compound	space group	functional	result
triclinic Sr2BiTaO6	P-1	HSE06	net magnetic moment 0.00 μB/formula unit
Ca2Te5Cl2	Cmcm	rev-vdW-DF2	magnetic moment 0.00 μB per formula unit
orthorhombic HfNiGe	Pnma	r²SCAN	net moment per formula unit 0.00 μB
cubic Pd2CuGe	Fm-3m	r²SCAN	net magnetic moment 0.00 μB/formula unit
Nb2WMn	Fm-3m	r²SCAN	magnetic moment 0.00 μB/formula unit
rhombohedral Li2Hf(CN2)3	R-3c	r²SCAN	magnetic moment per formula unit 0.00 μB
Ti3CrTe6	R-3	PBEsol	total spin moment 2.77 μB per formula unit
tetragonal Fe6GeSi	P4/mmm	r²SCAN	net moment per formula unit 15.43 μB